Simulation summary

1. Lu2ZrO5 in C2/c: DFT (PBEsol) θD from elastic constants 397.7 K
2. IrCoLiSi in P3m1, 3:3 superlattice: DFT (PBEsol) θD from elastic constants 504.2 K
3. ScAsS3 in R3c: DFT (PBEsol) θD from elastic constants 267.1 K
4. TaSi2C3 in Imm2: DFT (PBEsol) θD from elastic constants 543.8 K
5. CuMoTi6 in Pmmm: DFT (PBEsol) θD from elastic constants 388.9 K
6. CuInSe2 in P-4m2: r2SCAN meta-GGA θD from elastic constants 230.0 K; vs measured: CuInSe2 (chalcopyrite, I-42d): Debye temperature = 221.9 K
7. Ru2ReY2 in Immm: HSE06 hybrid DFT θD from elastic constants 269.3 K
8. AlPd2La in R-3m: HSE06 hybrid DFT θD from elastic constants 241.8 K
9. TlNa2KCl4 in P2/m: HSE03 θD from elastic constants 196.9 K
10. La4Sr3O9 in R32: DFT (PBEsol) θD from elastic constants 307.4 K
11. Hf2GaC in R3m: PET-OMAD-S (machine-learned potential) θD from elastic constants 351.9 K
12. LuY in P-3m1, 2:2 superlattice: HSE06 hybrid DFT θD from elastic constants 200.4 K